Computed values

LaYPt4In2 (P-6m2) by r2SCAN → real part of the dielectric constant at a wavelength of 633 nm -4.1, ε″(633 nm) 11
Sc2Hf2O7 (Fd-3m) by SevenNet-l3i5 (machine-learned potential) → lowest optical phonon frequency at Γ (imaginary shown as negative) -156.2 cm^-1
ordered Hg₀.₅Cd₀.₅Te₀.₂S₀.₈ (I-4) by r²SCAN+rVV10 → G 15 GPa, Young's modulus of elasticity 40 GPa
As4 Ca3 Ge2 (P2₁/c), Ca vacancy defect (Vac(Ca)), at (0.26, 0.06, 0.51), Wyckoff 4e, for the growth condition that minimizes the defect's E_f by r²SCAN with HSE06 band edges (remark: further charges may be stable) → energy of defect formation with the Fermi level at the gap centre 1.54 eV
Cl1 F6 Rb1 (R-3m) by SCAN (remark: doubtful: it includes the strain energy of another functional's geometry) → formation enthalpy -1.31 eV atom⁻¹
C1 Hf1 O4 (P1) by r²SCAN+rVV10 → formation enthalpy -2.58 eV atom⁻¹
Cu1 Ga1 Se4 Sn1 (I-4), T/K = 300 by r²SCAN+rVV10 → phonon frequency below which 50% of the heat is carried 36 cm^-1, phonon frequency below which 90% of the heat is carried 62 cm^-1
AgTlTe (Cmcm) by PBEsol (remark: doubtful) → ε(0) 51.1